Calculated properties

Crystal & Symmetry & Case & Theory & Remark & Result & experiment \\
\hline
SrCaCuGa & #38 & - & r2SCAN & - & absorption of a small sphere in water (400 to 700 nm) 34 μm²/μm³; absorption of a small sphere in water (700 to 1350 nm) 6.5 μm²/μm³ & - \\
RuCuAl & #63 & - & HSE06 & without LO-TO splitting & highest zone-center phonon 391 cm-1 & - \\
thortveitite-type Zn$_{2}$P$_{2}$O$_{7}$ & - & - & r2SCAN & - & electron density of states mass 0.43 m_e; effective density of conduction states at 300 K 7.2e+18 per cm³; distance to the next conduction band 3.18 eV; hole mass 1.4 m_e; hole density of states mass 1.9 m_e; effective density of valence states at 300 K 6.3e+19 per cm³ & - \\
LiCuU$_{2}$O$_{2}$Se$_{2}$ & #115 & - & r2SCAN & - & formation energy -2.1 eV/atom & - \\
FeCo$_{7}$ & #225 & - & r2SCAN & - & site moments (Fe) 2.93 μB & - \\
Li2CdSiO4 & Pmn21 & (110) surface, ending in Cd over O, from the bulk band edges & r2SCAN & - & surface ionization energy 5.8 eV & - \\
Cu$_{2}$Sc$_{2}$O$_{5}$ & #33 & - & r2SCAN & - & vibrational free energy (50 K) 64 meV/atom; vibrational free energy (100 K) 62 meV/atom; vibrational free energy (200 K) 54 meV/atom; vibrational free energy (298 K) 39 meV/atom; vibrational free energy (600 K) -46 meV/atom; vibrational free energy (1000 K) -214 meV/atom & - \\
CdPbI2Br2 & #12 & - & r2SCAN+rVV10 & - & formation energy -0.9 eV/atom & - \\
Ti5VIr6 & Immm & (001) surface, 6.1 Å film & PBEsol & - & work function 4.5 eV & - \\
LaNbO & #11 & - & r2SCAN & - & formation energy -2.0 eV/atom & - \\
La$_{12}$In$_{3}$Sn & #123 & - & r2SCAN & metallic, and in good metals electrons carry most of the heat & bulk over shear modulus 1.62; longitudinal sound speed 3.17 km/s; transverse sound speed 1.84 km/s; mean sound speed 2.04 km/s; Debye temperature 191 K; minimum lattice thermal conductivity 0.37 W/(m K) & - \\
ZnMnAl$_{4}$Se$_{8}$ & #5 & - & r2SCAN & - & formation energy -1.0 eV/atom & - \\
zinc-blende ZnSe & #216 & -1.5% strain applied along the [001] axis & r2SCAN+D3(BJ)-ATM & - & lowest optical phonon at the zone centre (negative if imaginary) 208.9 cm⁻¹; mean electronic relative permittivity 6.393; long-wavelength refractive index (mean over directions) 2.528 & unstrained ZnSe (F-43m): electronic permittivity = 5.7, refractive index = 2.44 (at 2300 nm) \\
GdCu$_{2}$O$_{4}$ & #88 & - & r2SCAN & - & mean Bader charge (Gd) 2.19 e; mean Bader charge (Cu) 1.19 e; mean Bader charge (O) -1.14 e & - \\
SrAgGa$_{2}$ & #63 & - & r2SCAN & - & elastic constant (C44) 26.1 GPa; elastic constant (C55) 40.1 GPa; elastic constant (C66) 27.1 GPa & - \\
Zr$_{4}$FePt & #97 & (100) slab & r2SCAN & - & surface energy 1.9 J/m2 & - \\
In$_{2}$Te$_{3}$ & #109 & valence-band holes & HSE06 with spin–orbit coupling & - & highest power factor over relaxation time (300 K) 4.0 ×10¹⁰ W/(m K² s); highest power factor over relaxation time (600 K) 13 ×10¹⁰ W/(m K² s); highest power factor over relaxation time (900 K) 22 ×10¹⁰ W/(m K² s) & - \\
ScPtPd$_{2}$ & #123 & at 10 gigapascals & HSE12 & - & volume 15 Å³/atom & - \\
Ni$_{4}$AuGa$_{3}$ & #123 & - & r2SCAN+rVV10 & - & formation energy -0.3 eV/atom & - \\
MnPoI$_{6}$ & #162 & - & r2SCAN+U+rVV10 shifted to the HSE06 gap & - & theoretical onset above band gap 0.12 eV; onset of direct absorption at 10 per μm 2.65 eV; direct absorption at 589 nm 0.00 per μm; efficiency of an ideal solar cell 0.5 μm thick by direct absorption 12.2 % & - \\
a-Ge$_{37}$Te$_{48}$Se$_{15}$ (at.%) & - & - & r2SCAN & a learned potential made the glass & static dielectric constant 22.562 & - \\
Hf$_{4}$AlC$_{2}$O & #187 & - & r2SCAN & - & states at the Fermi level 0.28 per eV per atom & - \\
GeSb$_{2}$Te$_{4}$ & #160 & germanium monovacancy (VGe), growth conditions giving the lowest defect formation energy & r2SCAN+rVV10 with HSE06 band edges & further charges may be stable & formation energy with Fermi level at valence band top (charge 0) 0.57 eV; formation energy with Fermi level at valence band top (charge -1) 0.57 eV; formation energy with Fermi level at valence band top (charge -2) 0.58 eV & - \\
β-Ga$_{2}$O$_{3}$ & - & nitrogen hopping between interstitial positions, singly positive, unpaired electrons: 2 & r2SCAN & If the spin changes on the way, to 0 unpaired electrons, the barrier in r2SCAN could be as low as 1.16 eV, or lower if opposite spins part; If the spin changes on the way, to 0 unpaired electrons, the barrier in HSE06 could be as low as 1.17 eV, or lower if opposite spins part; In r2SCAN, in the smaller cell, this record's own spin lies at only 1.11 eV at the highest saddle of the path with 0 unpaired electrons & migration barrier (along [0 1 0]) 1.80 eV; upper bound on the migration barrier (within the (2 0 -1) plane) 2.76 eV; upper bound on the migration barrier (in all three dimensions) 2.85 eV & - \\